DFT results

## Y8Ge3Se4S in R-3m
DFT-r2SCAN results
remark: metallic, and in good metals electrons carry most of the heat
Pugh's ratio B/G: 1.47
longitudinal sound velocity v_L: 5.16 km s⁻¹
transverse elastic wave velocity v_t: 3.08 km s⁻¹
average sound velocity: 3.41 km s⁻¹
θ_Debye: 350 K
κ_ph,min: 0.75 W/mK

## orthorhombic CaMg₅Ag₂ in Immm
DFT-r2SCAN results
remark: metallic, and in good metals electrons carry most of the heat
Pugh's ratio B/G: 2.60
longitudinal sound velocity v_L: 4.35 km s⁻¹
transverse elastic wave velocity v_t: 2.19 km s⁻¹
average sound velocity: 2.46 km s⁻¹
θ_Debye: 256 K
κ_ph,min: 0.59 W/mK

## triclinic Pb₂P₂O₇ in P1̄
DFT-r2SCAN results
Pugh's ratio B/G: 2.26
longitudinal sound velocity v_L: 3.58 km s⁻¹
transverse elastic wave velocity v_t: 1.89 km s⁻¹
average sound velocity: 2.11 km s⁻¹
θ_Debye: 260 K
κ_ph,min: 0.70 W/mK

## tetragonal LaPd₂SbP in P4/nmm
DFT-r2SCAN results
remark: metallic, and in good metals electrons carry most of the heat
Pugh's ratio B/G: 3.06
longitudinal sound velocity v_L: 4.45 km s⁻¹
transverse elastic wave velocity v_t: 2.12 km s⁻¹
average sound velocity: 2.39 km s⁻¹
θ_Debye: 260 K
κ_ph,min: 0.65 W/mK